Calculated properties

Crystal, Space group, Case, Theory, Result
LaAl₀.₆₂₅Cu₀.₃₇₅O₃, R-3c, random substitutional alloy, r2SCAN, enthalpy of mixing 23.9 meV/atom; mixing enthalpy interaction parameter 0.509 eV per shared site; spin magnetisation per atom 0.00 μB/atom; ρ 6.77 g/cc; unit-cell volume increase over the Vegard value 0.4 %
ZnGeAs0.5P1.5, I-42d, random alloy, r2SCAN, enthalpy of mixing 4.5 meV/atom; mixing enthalpy interaction parameter 0.048 eV per shared site; ρ 4.49 g/cc; unit-cell volume increase over the Vegard value -0.1 %
Ca₂Sr₂IrO₆, R-3c, random substitutional alloy, r2SCAN, enthalpy of mixing 17.0 meV/atom; mixing enthalpy interaction parameter 0.187 eV per shared site; spin magnetisation per atom 0.09 μB/atom; ρ 5.95 g/cc; unit-cell volume increase over the Vegard value 0.4 %
Ba1.3Sr0.7CuO3, Immm, random alloy, r2SCAN, enthalpy of mixing 15.9 meV/atom; mixing enthalpy interaction parameter 0.209 eV per shared site; spin magnetisation per atom 0.00 μB/atom; ρ 6.02 g/cc; unit-cell volume increase over the Vegard value 0.3 %
Sr₀.₇₆₇Y₀.₂₃₃Si, Cmcm, random substitutional alloy, r2SCAN, enthalpy of mixing 61.6 meV/atom; mixing enthalpy interaction parameter 0.688 eV per shared site; ρ 3.70 g/cc; unit-cell volume increase over the Vegard value -0.7 %
Mn₀.₅V₀.₅B₂, P6/mmm, random substitutional alloy, r2SCAN, enthalpy of mixing 32.3 meV/atom; mixing enthalpy interaction parameter 0.388 eV per shared site; ρ 5.26 g/cc; unit-cell volume increase over the Vegard value 0.5 %
LuRh₀.₇₅Ni₀.₂₅O₃, P2₁/c, random substitutional alloy, r2SCAN+U, enthalpy of mixing -13.7 meV/atom; mixing enthalpy interaction parameter -0.366 eV per shared site; spin magnetisation per atom 0.05 μB/atom; ρ 9.51 g/cc; unit-cell volume increase over the Vegard value 1.2 %
Ca₀.₅La₀.₅Mg₂Ni₉, R-3m, random substitutional alloy, r2SCAN, enthalpy of mixing 0.9 meV/atom; mixing enthalpy interaction parameter 0.043 eV per shared site; spin magnetisation per atom 0.29 μB/atom; ρ 6.97 g/cc; unit-cell volume increase over the Vegard value 0.0 %
Zr₀.₇₄₃Hf₀.₂₅₇S₂, P-3m1, random substitutional alloy, r2SCAN+rVV10, enthalpy of mixing 0.4 meV/atom; mixing enthalpy interaction parameter 0.007 eV per shared site; ρ 4.33 g/cc; unit-cell volume increase over the Vegard value 0.0 %
Mg₀.₂₅Zn₀.₇₅TiO₃, R-3, random substitutional alloy, r2SCAN, enthalpy of mixing -0.7 meV/atom; mixing enthalpy interaction parameter -0.019 eV per shared site; ρ 4.87 g/cc; unit-cell volume increase over the Vegard value 0.0 %